r²SCAN+U predicts that orthorhombic Ta₄FeCoO₁₂ (space group Cmmm) has a paramagnetic Curie temperature θp of -7.9 K.
DFT (r2SCAN) predicts that La2Co2AlC (space group Immm) (remark: The state that began with all its spins parallel has lost its moments, and lies 13 meV per spin above this order in r2SCAN, which is far less than parallel spins do in the model. So its spins don't follow the model, and none of these values can be relied on) has a paramagnetic Curie temperature θp of -159 K.
DFT (r2SCAN) gives tetragonal Zn₄CoBa₂ (space group I4/mmm) a paramagnetic Curie temperature θp of -281 K.
r²SCAN+U gives CrSnSbO6 (space group P42nm) a paramagnetic Curie temperature θp of -3.1 K.
DFT (r2SCAN) predicts that cubic PdFe₄Ni₄S₈ (space group F-43m) has a paramagnetic Curie temperature θp of -1890 K.
DFT (r2SCAN) predicts that monoclinic Cu₄Gd₄Cs₂S₉ (space group C2/m) has a paramagnetic Curie temperature θp of -16 K.
r²SCAN+U predicts that monoclinic VSbF₅ (space group C2/c) has a paramagnetic Curie temperature θp of -27 K.
r²SCAN+U gives tetragonal WLi₂F₆ (space group P4₂/mnm) a paramagnetic Curie temperature θp of 0.85 K.
r²SCAN+rVV10 gives triclinic C₁₄H₁₄CuN₈O₁₂ (space group P-1) a paramagnetic Curie temperature θp of -0.13 K.
DFT (r2SCAN) predicts that tetragonal Ir₂VTa (space group P4/mmm) (remark: With all its spins parallel, the crystal lies 10 meV per spin above this order in r2SCAN, which is far more than in the model. So its spins don't follow the model, and none of these values can be relied on) has a paramagnetic Curie temperature θp of 254 K.
DFT (r2SCAN) predicts that orthorhombic Hf₂CoCaN₄ (space group Cmcm) has a paramagnetic Curie temperature θp of -404 K.
DFT (r2SCAN) predicts that monoclinic Rh₂MnK₂S₆ (space group C2/m) has a paramagnetic Curie temperature θp of -15 K.
r²SCAN+U predicts that monoclinic Cu₃Ag₂Cl₈ (space group C2/m) has a paramagnetic Curie temperature θp of 4.0 K.
DFT (r2SCAN) gives 6H-Ru₂CeBa₃O₉ a paramagnetic Curie temperature θp of -215 K.
DFT (r2SCAN) predicts that tetragonal BiMnK (space group P4/nmm) has a paramagnetic Curie temperature θp of -1150 K and an energy width of the spin-wave spectrum of 82 meV.
r²SCAN+U predicts that K2Ni3PdF12 (space group R-3m) has a paramagnetic Curie temperature θp of -32 K.
DFT (r2SCAN) gives tetragonal FeMnSe₂ (space group P-4m2) a paramagnetic Curie temperature θp of -1690 K.
DFT (r2SCAN) gives tetragonal RuFeMgP₂ (space group I-4m2) (remark: The state that began with all its spins parallel has lost its moments, and lies 21 meV per spin above this order in r2SCAN, which is far less than parallel spins do in the model. So its spins don't follow the model, and none of these values can be relied on) a paramagnetic Curie temperature θp of -278 K.
r²SCAN+U gives Sr2Ni(PO4)2 (space group P21/c) a paramagnetic Curie temperature θp of -1.6 K.
DFT (r2SCAN) gives monoclinic TiMnMg₂N₄ (space group P2/m) a paramagnetic Curie temperature θp of -102 K.
r²SCAN+U+rVV10 predicts that monoclinic (NH₄)₂Fe(C₂O₄)Cl₃·2H₂O (space group P2₁/m) has a paramagnetic Curie temperature θp of -7.3 K.
r²SCAN+rVV10 predicts that monoclinic Ni(H₂PO₂)₂·6H₂O (space group C2/c) has a paramagnetic Curie temperature θp of -0.36 K.
r²SCAN+U predicts that Cs2MgVF6 (space group Fm-3m) has a paramagnetic Curie temperature θp of -0.71 K.
r²SCAN+U gives monoclinic V₂O₄F (space group Cc) a paramagnetic Curie temperature θp of -6.3 K.